{"compound": "BaZrSb2O6", "space_group": "P-3m1", "method": "r2SCANh", "unit cell volume (10 atoms) [Å³]": 208.8, "volume per atom [Å³]": 20.88}
{"compound": "LuRuIrGa2", "space_group": "I-4m2", "method": "DFT-r2SCAN", "unit-cell volume [Å³]": 174.2, "number of formula units Z": 2}
{"compound": "K2RuClBr5", "space_group": "I4mm", "method": "DFT-r2SCAN", "remark": "doubtful: it relaxed to a cell whose proportions differ from the given one's by over 8%", "volume of the conventional unit cell [Å³]": 544.6, "number of atoms in the cell": 18}
{"compound": "HfCuZn", "space_group": "P-6m2", "method": "MS0", "unit-cell volume (3 atoms) [Å³]": 45.57}
{"compound": "BaCdPt2In", "space_group": "F222", "method": "DFT-r2SCAN", "unit-cell volume (Z = 4) [Å³]": 480.0}
{"compound": "bismuth scandate", "space_group": "R-3c", "method": "DFT-PBE", "unit cell volume (hexagonal axes, 30 atoms) [Å³]": 402.6}
{"compound": "ordered ZnTe0.25Se0.75", "space_group": "I-42m", "method": "DFT-r2SCAN", "conventional cell volume (16 atoms) [Å³]": 385.8}
{"compound": "pyrochlore cadmium osmate", "method": "DFT-r2SCAN", "unit cell volume (88 atoms) [Å³]": 1064, "volume per atom [Å³]": 12.09}
{"compound": "antifluorite potassium sulfide", "method": "DFT-PBE", "conventional cell volume [Å³]": 414.8, "number of atoms in the cell": 12}
{"compound": "Sc2TaNbO8", "space_group": "Pnc2", "method": "MACE-MPA-0 (machine-learned potential)", "cell volume V [Å³]": 285.3, "number of formula units Z": 2}
{"compound": "Bi4SSeTe4", "space_group": "Cm", "method": "DFT (LDA)", "cell volume V [Å³]": 608.9, "number of atoms in the cell": 20}
{"compound": "TaNbC2", "space_group": "I41/amd", "method": "DFT-r2SCAN", "unit cell volume [Å³]": 178.9, "number of formula units Z": 4, "volume per atom [Å³]": 11.18}
{"compound": "BaIn4Sn2", "space_group": "Cmmm", "method": "DFT-r2SCAN", "conventional cell volume [Å³]": 428.7, "number of formula units Z": 2}
{"compound": "ScNi4Zn", "space_group": "F-43m", "method": "DFT-r2SCAN", "unit cell volume (Z = 4) [Å³]": 299.3, "volume per atom [Å³]": 12.47}
{"compound": "Bi3SbO2S4", "space_group": "Cm", "method": "DFT-PBEsol", "unit cell volume (Z = 2) [Å³]": 434.7, "volume per atom [Å³]": 21.73}
{"compound": "Zr4AgGa", "space_group": "I422", "method": "MS-PBEl", "conventional cell volume (12 atoms) [Å³]": 248.8}
{"compound": "K2InBiI6", "space_group": "R3", "method": "DFT-HSE06", "unit cell volume (hexagonal axes, 30 atoms) [Å³]": 1446}
{"compound": "Hf10Ta2Be4HgSi8Te4", "space_group": "Cmmm", "method": "r2SCAN+rVV10", "unit cell volume [Å³]": 1100, "number of atoms in the cell": 58}
{"compound": "YAgSe2", "space_group": "P212121", "method": "PET-OMat-S (machine-learned potential)", "unit-cell volume [Å³]": 401.7, "number of formula units Z": 4}
{"compound": "In2Ga2PAs3", "space_group": "P3m1", "method": "DFT-HSE06", "conventional cell volume [Å³]": 200.0, "number of formula units Z": 1}
{"compound": "lanthanum cuprate", "space_group": "P21/c", "method": "r2SCAN+U", "volume of the conventional unit cell [Å³]": 205.2, "number of formula units Z": 2}
{"compound": "magnesium oxide", "space_group": "Pm-3m", "method": "rSCAN", "cell volume [Å³]": 18.05, "number of formula units Z": 1, "volume per atom [Å³]": 9.025}
{"compound": "Rb2PdO2", "space_group": "Cmc21", "method": "DFT-r2SCAN", "unit cell volume [Å³]": 367.1, "number of atoms in the cell": 20, "volume per atom [Å³]": 18.36}
{"compound": "AgAlSnSe4", "space_group": "I-4", "method": "PET-OMat-S+D3(BJ) (machine-learned potential)", "conventional cell volume [Å³]": 369.2, "number of atoms in the cell": 14}